DFT results

- ScCoPdSn in P4/nmm, double counting: fixed, bands: pbesol, kelvin: 600: PBEsol+DMFT at 600 K with a fixed double counting spectral weight on magnetic ions normalised to the total at the poorer edge of the DMFT energy gap, assigned 0 if there is no gap or a broad band sets it 0.00 %
- Fe5Ga in C2/m: PBEsol+DMFT at 600 K with a fixed double counting spectral weight on magnetic ions normalised to the total at the poorer edge of the DMFT energy gap, assigned 0 if there is no gap or a broad band sets it 0.00 %, mean long-time local moment on iron in dynamical mean-field theory 1.81 Bohr magnetons
- tetragonal Zr2CrSi2 in P4/mbm, double counting: fixed, bands: r2scan, kelvin: 600: r²SCAN+DMFT at 600 K with a fixed double counting spectral weight on magnetic ions normalised to the total at the poorer edge of the DMFT energy gap, assigned 0 if there is no gap or a broad band sets it 0.00 %
- CaTi2Ir2 in I4/mmm: r²SCAN+DMFT at 600 K with a fixed double counting spectral weight on magnetic ions normalised to the total at the poorer edge of the DMFT energy gap, assigned 0 if there is no gap or a broad band sets it 0.00 %
- Sc2VCr2Ge4 in Pnma, double counting: fixed, bands: pbesol, kelvin: 600: PBEsol+DMFT at 600 K with a fixed double counting spectral weight on magnetic ions normalised to the total at the poorer edge of the DMFT energy gap, assigned 0 if there is no gap or a broad band sets it 0.00 %
- tetragonal Ca2CuNiN2 in P4_2/mnm, double counting: fixed, bands: pbesol, kelvin: 600: PBEsol+DMFT at 600 K with a fixed double counting spectral weight on magnetic ions normalised to the total at the poorer edge of the DMFT energy gap, assigned 0 if there is no gap or a broad band sets it 50 %
- tetragonal Cr2Th3N6 in I4/mmm: r²SCAN+DMFT at 600 K spectral weight on magnetic ions normalised to the total at the poorer edge of the DMFT energy gap, assigned 0 if there is no gap or a broad band sets it 0.00 %
- FeGa3 in P42/mnm: PBEsol+DMFT at 600 K with a fixed double counting spectral weight on magnetic ions normalised to the total at the poorer edge of the DMFT energy gap, assigned 0 if there is no gap or a broad band sets it 0.00 %
- orthorhombic YFeSi2 in Cmcm, double counting: fixed, bands: r2scan, kelvin: 600: r²SCAN+DMFT at 600 K with a fixed double counting spectral weight on magnetic ions normalised to the total at the poorer edge of the DMFT energy gap, assigned 0 if there is no gap or a broad band sets it 0.00 %
- pyrochlore Y2Ru2O7, double counting: following, bands: r2scan, kelvin: 600: r²SCAN+DMFT at 600 K with no U on the anions spectral weight on magnetic ions normalised to the total at the poorer edge of the DMFT energy gap, assigned 0 if there is no gap or a broad band sets it 0.00 %
- tetragonal Cr6PdGa4 in P4/mmm, double counting: fixed, bands: pbesol, kelvin: 600: PBEsol+DMFT at 600 K with a fixed double counting spectral weight on magnetic ions normalised to the total at the poorer edge of the DMFT energy gap, assigned 0 if there is no gap or a broad band sets it 0.00 %
- CsCl-type ScCo, double counting: fixed, bands: pbesol, kelvin: 600: PBEsol+DMFT at 600 K with a fixed double counting spectral weight on magnetic ions normalised to the total at the poorer edge of the DMFT energy gap, assigned 0 if there is no gap or a broad band sets it 0.00 %
- Cu2MoO4 in Fddd: r²SCAN+DMFT at 600 K spectral weight on magnetic ions normalised to the total at the poorer edge of the DMFT energy gap, assigned 0 if there is no gap or a broad band sets it 0.00 %
- monoclinic CuNiGa2S4 in Pc, double counting: fixed, bands: pbesol, kelvin: 600: PBEsol+DMFT at 600 K with a fixed double counting spectral weight on magnetic ions normalised to the total at the poorer edge of the DMFT energy gap, assigned 0 if there is no gap or a broad band sets it 0.00 %
- tetragonal NiPd11Tl4H3 in P4mm: r²SCAN+DMFT at 600 K with a fixed double counting spectral weight on magnetic ions normalised to the total at the poorer edge of the DMFT energy gap, assigned 0 if there is no gap or a broad band sets it 0.00 %
- orthorhombic Co3Pd5 in Cmmm, double counting: fixed, kelvin: 600: PBEsol+DMFT at 600 K with a fixed double counting spectral weight on magnetic ions normalised to the total at the poorer edge of the DMFT energy gap, assigned 0 if there is no gap or a broad band sets it 0.00 %, mean long-time local moment on cobalt in dynamical mean-field theory 1.90 Bohr magnetons
- cubic TiV3Ru8SnGe3 in Pm-3m, double counting: fixed, bands: r2scan, kelvin: 600: r²SCAN+DMFT at 600 K with a fixed double counting spectral weight on magnetic ions normalised to the total at the poorer edge of the DMFT energy gap, assigned 0 if there is no gap or a broad band sets it 0.00 %
- monoclinic Ba2Ru3O10 in C2/m, double counting: following, bands: r2scan, kelvin: 600: r²SCAN+DMFT at 600 K spectral weight on magnetic ions normalised to the total at the poorer edge of the DMFT energy gap, assigned 0 if there is no gap or a broad band sets it 0.00 %
- tetragonal MnGaSi in P4/nmm, double counting: fixed, bands: pbesol, kelvin: 600: PBEsol+DMFT at 600 K with a fixed double counting spectral weight on magnetic ions normalised to the total at the poorer edge of the DMFT energy gap, assigned 0 if there is no gap or a broad band sets it 0.00 %, mean long-time local moment on manganese in dynamical mean-field theory 0.11 Bohr magnetons
- hexagonal Zr2FeN in P6_3/mmc, double counting: fixed, bands: r2scan, kelvin: 600: r²SCAN+DMFT at 600 K with a fixed double counting spectral weight on magnetic ions normalised to the total at the poorer edge of the DMFT energy gap, assigned 0 if there is no gap or a broad band sets it 0.00 %
- cubic CoBe4Al in F-43m, double counting: fixed, bands: r2scan, kelvin: 600: r²SCAN+DMFT at 600 K with a fixed double counting spectral weight on magnetic ions normalised to the total at the poorer edge of the DMFT energy gap, assigned 0 if there is no gap or a broad band sets it 0.00 %
- monoclinic Zr2Ti2N3 in C2/m: PBEsol+DMFT at 600 K with a fixed double counting spectral weight on magnetic ions normalised to the total at the poorer edge of the DMFT energy gap, assigned 0 if there is no gap or a broad band sets it 0.00 %
- orthorhombic Hf3MnN in Cmcm, double counting: fixed, kelvin: 600: r²SCAN+DMFT at 600 K with a fixed double counting spectral weight on magnetic ions normalised to the total at the poorer edge of the DMFT energy gap, assigned 0 if there is no gap or a broad band sets it 0.00 %
- CoGeS3 in C2221, double counting: following, bands: r2scan, kelvin: 600: r²SCAN+DMFT at 600 K spectral weight on magnetic ions normalised to the total at the poorer edge of the DMFT energy gap, assigned 0 if there is no gap or a broad band sets it 43 %